Calculated properties

HSE12s gives Ti$_5$Ni$_3$ [#229] a unit-cell volume of 222.7 Å³, a number of formula units Z of 2 and a volume per atom of 13.92 Å³.
revPBE predicts that SrFe$_2$As$_2$ [#139] has a volume of the conventional unit cell of 196.4 Å³, a number of atoms in the cell of 10 and a volume per atom of 19.64 Å³.
DFT-r2SCAN gives Zr$_3$Co$_8$Cu [#160] a volume of the conventional unit cell (hexagonal axes) of 481.3 Å³ and a number of formula units Z of 3.
r²SCAN+D3(BJ) predicts that Ca$_4$SO$_3$Cl$_4$ [#5] has a unit cell volume (24 atoms) of 501.9 Å³.
rev-vdW-DF2 predicts that Hf2ZrS4Te2 [P-3m1] has a conventional cell volume (Z = 1) of 221.7 Å³ and a volume per atom of 24.63 Å³.
DFT-r2SCAN gives hexagonal YInO$_3$ [#185] a unit-cell volume (Z = 6) of 420.3 Å³ and a volume per atom of 14.01 Å³.
r²SCAN+rVV10 gives UPb₂K₂Se₆ [C2/m, no. 12] a volume of the conventional unit cell of 710.8 Å³ and a number of atoms in the cell of 22.
r²SCAN+rVV10 gives NaTlF$_4$ [#123] a volume of the conventional unit cell of 76.20 Å³, a number of formula units Z of 1 and a volume per atom of 12.70 Å³.
PET-MAD-S 1.6+D3(BJ) (machine-learned potential) predicts that ZnN6 [C2] has a conventional cell volume of 389.7 Å³, a number of formula units Z of 4 and a volume per atom of 13.92 Å³.
r²SCAN+SOC predicts that YTi$_2$Ir$_2$ [#69] has a cell volume V (20 atoms) of 383.1 Å³ and a volume per atom of 19.16 Å³.
MEAM (force field) gives FeCo$_{10}$Ni [#25] a unit cell volume of 133.4 Å³ and a number of formula units Z of 1.
SOGGA gives Rb2CdF2I2 [I4/mmm] a unit cell volume of 388.7 Å³ and a number of atoms in the cell of 14.
DFT-PBE predicts that Al2NP [P3m1] has a cell volume of 61.09 Å³ and a number of atoms in the cell of 4.
vdW-DF-C09 predicts that TiWN [Cm] has a cell volume V of 215.5 Å³, a number of atoms in the cell of 18 and a volume per atom of 11.97 Å³.
r²SCAN+rVV10 predicts that Cs$_2$GeF$_6$ [#225] has a unit cell volume of 694.8 Å³ and a number of atoms in the cell of 36.
DFT-PBE gives InP a conventional cell volume (Z = 4) of 210.3 Å³.